Simulation summary

Compound	Symmetry	Theory	Result
NbPd₉Au₂	P4/mmm, no. 123	DFT (r2SCAN)	principal EFG component Vzz at the Nb site -1.19 ×10²¹ V/m²; EFG asymmetry parameter η at the Nb site 0.00; abs(CQ) for Nb 9.20 MHz; Nb NQR frequency ν_NQR (highest line) 1.53 MHz
Co₅CuGa₆	P2/m, no. 10	DFT (r2SCAN)	principal EFG component Vzz at the Cu site -1.28 ×10²¹ V/m²; EFG asymmetry parameter η at the Cu site 0.48; abs(CQ) for Cu 6.78 MHz; Cu NQR frequency ν_NQR (highest line) 3.52 MHz
LaGa2Ge	P4/mmm	DFT (r2SCAN)	principal EFG component Vzz at the La site 2.84 ×10²¹ V/m²; EFG asymmetry parameter η at the La site 0.00; abs(CQ) for La 14.1 MHz; La NQR frequency ν_NQR (highest line) 3.03 MHz; principal EFG component Vzz at the Ga site 5.69 ×10²¹ V/m²; EFG asymmetry parameter η at the Ga site 0.50
Ba₂Fe(BO₃)₂	P1̄, no. 2	r2SCAN+U	principal EFG component Vzz at the Ba site 14.7 ×10²¹ V/m²; EFG asymmetry parameter η at the Ba site 0.16; abs(CQ) for Ba 83.6 MHz; Ba NQR frequency ν_NQR (highest line) 42.0 MHz; principal EFG component Vzz at the Fe site 14.4 ×10²¹ V/m²; EFG asymmetry parameter η at the Fe site 0.36
Mn₂CoAl	P4mm, no. 99	DFT (r2SCAN)	principal EFG component Vzz at the Co site 0.70 ×10²¹ V/m²; EFG asymmetry parameter η at the Co site 0.00; abs(CQ) for Co 7.06 MHz; Co NQR frequency ν_NQR (highest line) 1.51 MHz; principal EFG component Vzz at the Al site -0.29 ×10²¹ V/m²; EFG asymmetry parameter η at the Al site 0.00
KNb₃O₆(TeO₃)₂	Pbcm, no. 57	DFT (r2SCAN)	principal EFG component Vzz at the K site 0.89 ×10²¹ V/m²; EFG asymmetry parameter η at the K site 0.93; abs(CQ) for K 1.30 MHz; K NQR frequency ν_NQR (highest line) 0.735 MHz; principal EFG component Vzz at the Te site -45.5 ×10²¹ V/m²; EFG asymmetry parameter η at the Te site 0.11
Cr₄GeSiC₂	P6̄m2, no. 187	DFT (r2SCAN)	principal EFG component Vzz at the C site 0.30 ×10²¹ V/m²; EFG asymmetry parameter η at the C site 0.00
YMnInS3	Pnma	r2SCAN+rVV10	principal EFG component Vzz at the Y site 2.01 ×10²¹ V/m²; EFG asymmetry parameter η at the Y site 0.35; principal EFG component Vzz at the Mn site -4.15 ×10²¹ V/m²; EFG asymmetry parameter η at the Mn site 0.79; abs(CQ) for Mn 33.1 MHz; Mn NQR frequency ν_NQR (highest line) 9.06 MHz
Hf₃Cu₂In₃	P6̄2m, no. 189	DFT (r2SCAN)	principal EFG component Vzz at the Hf site 18.1 ×10²¹ V/m²; EFG asymmetry parameter η at the Hf site 0.45; abs(CQ) for Hf 1475 MHz; Hf NQR frequency ν_NQR (highest line) 309 MHz; principal EFG component Vzz at the Cu site -3.24 ×10²¹ V/m²; EFG asymmetry parameter η at the Cu site 0.00
K₂MnP₂S₇	P1̄, no. 2	r2SCAN+rVV10	principal EFG component Vzz at the Mn site 1.16 ×10²¹ V/m²; EFG asymmetry parameter η at the Mn site 0.96; abs(CQ) for Mn 9.28 MHz; Mn NQR frequency ν_NQR (highest line) 2.47 MHz
MnRuIr₂	I4/mmm, no. 139	DFT (r2SCAN)	principal EFG component Vzz at the Mn site -0.55 ×10²¹ V/m²; EFG asymmetry parameter η at the Mn site 0.00; abs(CQ) for Mn 4.37 MHz; Mn NQR frequency ν_NQR (highest line) 1.31 MHz
UO2(HSO4)2	P21/c	DFT (r2SCAN)	principal EFG component Vzz at the U site 97.0 ×10²¹ V/m²; EFG asymmetry parameter η at the U site 0.09
Ca2InBiAs	P21/m	r2SCAN+rVV10	principal EFG component Vzz at the In site -5.10 ×10²¹ V/m²; EFG asymmetry parameter η at the In site 0.78; abs(CQ) for In 95.1 MHz; In NQR frequency ν_NQR (highest line) 15.0 MHz; principal EFG component Vzz at the Bi site -72.0 ×10²¹ V/m²; EFG asymmetry parameter η at the Bi site 0.52
GdYZr₂Sb₂	I4mm, no. 107	r2SCAN+rVV10	principal EFG component Vzz at the Zr site -1.18 ×10²¹ V/m²; EFG asymmetry parameter η at the Zr site 0.21; abs(CQ) for Zr 5.02 MHz; Zr NQR frequency ν_NQR (highest line) 1.49 MHz
Nb₅Rh	Cmmm, no. 65	DFT (r2SCAN)	principal EFG component Vzz at the Rh site 9.13 ×10²¹ V/m²; EFG asymmetry parameter η at the Rh site 0.46
Ag₂MgSbSe₄	I4̄, no. 82	r2SCAN+rVV10	principal EFG component Vzz at the Mg site 0.06 ×10²¹ V/m²; EFG asymmetry parameter η at the Mg site 0.00; abs(CQ) for Mg 0.265 MHz; Mg NQR frequency ν_NQR (highest line) 0.080 MHz; principal EFG component Vzz at the Sb site -1.12 ×10²¹ V/m²; EFG asymmetry parameter η at the Sb site 0.00
Lu₂CdS₄ thiospinel	-	DFT (r2SCAN)	principal EFG component Vzz at the Lu site -0.84 ×10²¹ V/m²; EFG asymmetry parameter η at the Lu site 0.00; abs(CQ) for Lu 71.0 MHz; Lu NQR frequency ν_NQR (highest line) 15.2 MHz; principal EFG component Vzz at the Cd site 0.00 ×10²¹ V/m²; principal EFG component Vzz at the S site 5.36 ×10²¹ V/m²
Ta₄WRh	P4/mmm, no. 123	DFT (r2SCAN)	principal EFG component Vzz at the W site 0.90 ×10²¹ V/m²; EFG asymmetry parameter η at the W site 0.00; principal EFG component Vzz at the Rh site -9.80 ×10²¹ V/m²; EFG asymmetry parameter η at the Rh site 0.00
TlCu2BrCl2	P21/m	r2SCAN+rVV10	principal EFG component Vzz at the Tl site 3.03 ×10²¹ V/m²; EFG asymmetry parameter η at the Tl site 0.11; principal EFG component Vzz at the Cu site -2.68 ×10²¹ V/m²; EFG asymmetry parameter η at the Cu site 0.94; abs(CQ) for Cu 14.2 MHz; Cu NQR frequency ν_NQR (highest line) 8.10 MHz
YCo₂SiB	I4mm, no. 107	DFT (r2SCAN)	principal EFG component Vzz at the Y site -4.40 ×10²¹ V/m²; EFG asymmetry parameter η at the Y site 0.00; principal EFG component Vzz at the Co site -1.36 ×10²¹ V/m²; EFG asymmetry parameter η at the Co site 0.64; abs(CQ) for Co 13.8 MHz; Co NQR frequency ν_NQR (highest line) 2.82 MHz
Pd₃In₂Sb	Cmcm, no. 63	DFT (r2SCAN)	principal EFG component Vzz at the In site -6.78 ×10²¹ V/m²; EFG asymmetry parameter η at the In site 0.95; abs(CQ) for In 127 MHz; In NQR frequency ν_NQR (highest line) 19.5 MHz; principal EFG component Vzz at the Sb site -4.21 ×10²¹ V/m²; EFG asymmetry parameter η at the Sb site 0.51
Al2AsP	P-4m2	DFT (r2SCAN)	principal EFG component Vzz at the Al site -0.17 ×10²¹ V/m²; EFG asymmetry parameter η at the Al site 0.83; abs(CQ) for Al 0.603 MHz; Al NQR frequency ν_NQR (highest line) 0.164 MHz; principal EFG component Vzz at the As site 1.40 ×10²¹ V/m²; EFG asymmetry parameter η at the As site 0.00
Rh₂Pt₉Au	P4/mmm, no. 123	DFT (r2SCAN)	principal EFG component Vzz at the Rh site -0.45 ×10²¹ V/m²; EFG asymmetry parameter η at the Rh site 0.00
Bi₆MgO₄(AsO₄)₄	P1̄, no. 2	DFT (r2SCAN)	principal EFG component Vzz at the Mg site 2.18 ×10²¹ V/m²; EFG asymmetry parameter η at the Mg site 0.74; abs(CQ) for Mg 10.5 MHz; Mg NQR frequency ν_NQR (highest line) 2.90 MHz
Zr3N2	R-3m	DFT (r2SCAN)	principal EFG component Vzz at the N site -0.49 ×10²¹ V/m²; EFG asymmetry parameter η at the N site 0.00; abs(CQ) for N 0.243 MHz; N NQR frequency ν_NQR (highest line) 0.182 MHz
Sr₂FeTiO₆	P4/mmm, no. 123	r2SCAN+U	principal EFG component Vzz at the Sr site -0.12 ×10²¹ V/m²; EFG asymmetry parameter η at the Sr site 0.00; abs(CQ) for Sr 0.900 MHz; Sr NQR frequency ν_NQR (highest line) 0.150 MHz; principal EFG component Vzz at the Fe site -3.01 ×10²¹ V/m²; EFG asymmetry parameter η at the Fe site 0.00
Ca₂Zn₃Al₅	Ibam, no. 72	DFT (r2SCAN)	principal EFG component Vzz at the Ca site 1.13 ×10²¹ V/m²; EFG asymmetry parameter η at the Ca site 0.02; abs(CQ) for Ca 1.11 MHz; Ca NQR frequency ν_NQR (highest line) 0.238 MHz
PtBi₄	I4₁/a, no. 88	r2SCAN+rVV10	principal EFG component Vzz at the Bi site -9.59 ×10²¹ V/m²; EFG asymmetry parameter η at the Bi site 0.85; abs(CQ) for Bi 97.8 MHz; Bi NQR frequency ν_NQR (highest line) 15.3 MHz
Ho₃Co₂Ge₄	C2/m, no. 12	DFT (r2SCAN)	principal EFG component Vzz at the Co site 4.74 ×10²¹ V/m²; EFG asymmetry parameter η at the Co site 0.91; abs(CQ) for Co 48.2 MHz; Co NQR frequency ν_NQR (highest line) 9.39 MHz
Ca₂Rh₃As	R3̄m, no. 166	DFT (r2SCAN)	principal EFG component Vzz at the As site -2.50 ×10²¹ V/m²; EFG asymmetry parameter η at the As site 0.00; abs(CQ) for As 18.8 MHz; As NQR frequency ν_NQR (highest line) 9.40 MHz
BaAlCl₅	C2/c, no. 15	r2SCAN+rVV10	principal EFG component Vzz at the Ba site -17.0 ×10²¹ V/m²; EFG asymmetry parameter η at the Ba site 0.32; abs(CQ) for Ba 97.2 MHz; Ba NQR frequency ν_NQR (highest line) 49.4 MHz; principal EFG component Vzz at the Al site -0.24 ×10²¹ V/m²; EFG asymmetry parameter η at the Al site 0.38
V₃O₆(AsO₄)	P4̄m2, no. 115	r2SCAN+rVV10	principal EFG component Vzz at the As site 4.91 ×10²¹ V/m²; EFG asymmetry parameter η at the As site 0.00; abs(CQ) for As 36.9 MHz; As NQR frequency ν_NQR (highest line) 18.4 MHz